Computed values

r²SCAN+rVV10 predicts that Na2O(110) covered by BeTe(110) has an ideal work of separation of 1.79 J/m², a minimum interfacial distance of 1.49 Å and a potential step due to the interface dipole of 3.56 eV. r²SCAN+rVV10 predicts that K3As(0001) covered by NiPS3(001) has an ideal work of separation of 0.526 J/m², a minimum interfacial distance of 3.20 Å and a potential step due to the interface dipole of 2.62 eV. r²SCAN+rVV10 predicts that ZrTe5(010) covered by PtTe(0001) has an ideal work of separation of 0.24 J/m², a minimum interfacial distance of 3.72 Å and a work function difference (PtTe minus ZrTe5) of 0.29 eV. r²SCAN+rVV10 predicts that F-43m ZnS(110) on R-3m CsICl2(01-12) has an ideal work of separation of 0.39 J/m², a minimum interfacial distance of 2.47 Å and a potential step due to the interface dipole of 0.66 eV. r²SCAN+rVV10 gives BAs(110) covered by MgB2(10-10) (remark: this method failed a lab check: work of separation) an ideal work of separation of 2.10 J/m². r²SCAN+rVV10 predicts that P42/mnm TaO2(100) on P-3m1 Sb2Te(0001) has an ideal work of separation of 0.242 J/m², a minimum interfacial distance of 3.08 Å and a work function difference (TaO2 minus Sb2Te) of 0.262 eV. r²SCAN+rVV10 gives TiN(001) on fluorite-structured SrF2(110) (remark: this method failed a lab check: a work of adhesion's change between two substrates) an ideal work of separation of 0.68 J/m², a W_ad (capped at 2γ_metal) of 0.68 J/m² and a Young contact angle θ_Y of 128 °. r²SCAN+rVV10 predicts that Fm-3m LaSe(100) on I-42d MgGeAs2(110), fit 2 (remark: this method failed a lab check: work of separation) has an ideal work of separation of 1.37 J/m². r²SCAN+rVV10 gives Cu(001) on Hf-terminated aluminium diboride-structured HfB2(0001) an ideal work of separation of 4.18 J/m², a W_ad (capped at 2γ_metal) of 4.04 J/m², a Young contact angle θ_Y of 0 ° and an equilibrium interface separation d_eq of 2.30 Å. r²SCAN+rVV10 gives I-42d AgAlTe2(103) on I-42d AgGaTe2(103), fit 3 a work of separation W_sep of 1.13 J/m², a minimum distance across the interface of 2.61 Å and an interface dipole barrier of 0.40 eV. r²SCAN+rVV10 gives Au(001) on rock salt-structured KBr(110) (remark: this method failed a lab check: a work of adhesion's change between two substrates) an ideal work of separation of 0.470 J/m², a W_ad (capped at 2γ_metal) of 0.473 J/m² and a Young contact angle θ_Y of 131 °. r²SCAN+rVV10 predicts that Fm-3m Ag(110) on F-43m CdS(110) (remark: this method failed a lab check: work of separation) has an ideal work of separation of 1.09 J/m². r²SCAN+rVV10 predicts that I4/mmm Y2BiO2(101) on P-3m1 MgAl2C2(0001) (remark: this method failed a lab check: work of separation) has an ideal work of separation of 0.98 J/m². r²SCAN+rVV10 gives SnO2(101) covered by WS2(0001) an ideal work of separation of 0.446 J/m², a minimum interfacial distance of 2.90 Å and a potential step due to the interface dipole of -0.642 eV. r²SCAN+rVV10 gives UO3(100) covered by SrNbO3(010) (remark: this method failed a lab check: work of separation) an ideal work of separation of 2.23 J/m². r²SCAN+rVV10 predicts that Ru(0001) on SiO2(110) (rutile type) (remark: this method failed a lab check: a work of adhesion's change between two substrates) has an ideal work of separation of 1.33 J/m², a W_ad (capped at 2γ_metal) of 1.33 J/m² and a Young contact angle θ_Y of 126 °. r²SCAN+rVV10 gives C2/m Nb6C5(11-1) on P42/nmc HfO2(101) (remark: this method failed a lab check: work of separation) an ideal work of separation of 2.02 J/m². r²SCAN+rVV10 gives Y2Si2O7(110) covered by VP(10-10) (remark: this method failed a lab check: work of separation) an ideal work of separation of 0.671 J/m². r²SCAN+rVV10 gives Pt3Sn(111) on Ti-ended Ti2AlN(0001) (211 MAX structure) (remark: this method failed its lab check) an ideal work of separation of 5.03 J/m² and a Young contact angle θ_Y of 0 °. r²SCAN+rVV10 gives SrSnO3(101) covered by CoB(210) (remark: this method failed a lab check: work of separation) an ideal work of separation of 1.98 J/m². r²SCAN+rVV10 gives Cu(100) covered by SiTe2(01-11), lattice match 3 an ideal work of separation of 1.76 J/m², a minimum interfacial distance of 2.44 Å and a work function difference (SiTe2 minus Cu) of 0.168 eV. r²SCAN+rVV10 predicts that AgMg(110) on SiC(110) (zinc blende type) (remark: this method failed its lab check) has an ideal work of separation of 2.12 J/m², a W_ad (capped at 2γ_metal) of 2.12 J/m² and a Young contact angle θ_Y of 18 °. r²SCAN+rVV10 gives orthorhombic BaTiO3(100) covered by KMgF3(100), lattice match 4 an ideal work of separation of 0.829 J/m², a minimum interfacial distance of 2.10 Å and a potential step due to the interface dipole of -0.466 eV. r²SCAN+rVV10 gives Nb2Se3(10-1) covered by Cu(110) an ideal work of separation of 1.35 J/m², a minimum interfacial distance of 2.36 Å and a work function difference (Cu minus Nb2Se3) of -0.34 eV. r²SCAN+rVV10 predicts that cubic GaN(110) covered by TlF(100) has an ideal work of separation of 0.72 J/m², a minimum interfacial distance of 1.90 Å and a potential step due to the interface dipole of -1.03 eV. r²SCAN+rVV10 predicts that SrMg2Sb2(0001) covered by SiGe(110) has an ideal work of separation of 0.92 J/m², a minimum interfacial distance of 2.52 Å and a potential step due to the interface dipole of 1.40 eV. r²SCAN+rVV10 predicts that SrO(100) covered by ScN(100) has an ideal work of separation of 0.572 J/m², a minimum interfacial distance of 2.14 Å and a potential step due to the interface dipole of 1.28 eV. r²SCAN+rVV10 predicts that ScAlN2(010) [wurtzite (10-10)] covered by Th3N4(0001) has an ideal work of separation of 1.71 J/m², a minimum interfacial distance of 2.15 Å and a potential step due to the interface dipole of 0.89 eV. r²SCAN+rVV10 predicts that TaRu(101) covered by Pd(111), lattice match 2 has an ideal work of separation of 4.86 J/m², a minimum interfacial distance of 2.40 Å and a work function difference (Pd minus TaRu) of 0.592 eV. r²SCAN+rVV10 gives Cu2O(110) covered by ZrTe(10-11) (remark: this method failed a lab check: work of separation) an ideal work of separation of 3.41 J/m². r²SCAN+rVV10 predicts that GaAs(110) covered by YTaO4(001) has an ideal work of separation of 0.81 J/m², a minimum interfacial distance of 1.94 Å and a potential step due to the interface dipole of -0.52 eV. r²SCAN+rVV10 predicts that Ge(111) covered by TlSe(100) has an ideal work of separation of 1.15 J/m², a minimum interfacial distance of 2.36 Å and a potential step due to the interface dipole of 0.26 eV.